Simulation summary

LBO (LiB3O5) | r²SCAN | r2SCAN full-QHA average linear CTE at 300 K 7.8 ppm/°C | fraction of the positive contribution to thermal expansion canceled by modes with negative Grüneisen parameters at 300 K (r2SCAN) 1 %; vs measured: linear thermal expansion coefficient -71 10⁻⁶/K (minimum principal value, strongly anisotropic)
hexagonal Zr5Ge3B (No. 193) | r²SCAN | r2SCAN full-QHA average linear CTE at 300 K 8.0 ppm/°C | r2SCAN phonon-mode CTE compensation ratio −α_neg/α_pos at 300 K 0.0 %
Ag7Sn (P-6m2) | r²SCAN | r2SCAN full-QHA average linear CTE at 300 K 26.8 ppm/°C | fraction of the positive contribution to thermal expansion canceled by modes with negative Grüneisen parameters at 300 K (r2SCAN) 0.0 % | E·⟨α_L⟩² (⟨α_L⟩ from r2SCAN at T = 300 K) 36.0 J/(m³ K²)
monoclinic SrS2 (No. 15) | r²SCAN, fully quasi-harmonic | r2SCAN full-QHA average linear CTE at 300 K 17.6 ppm/°C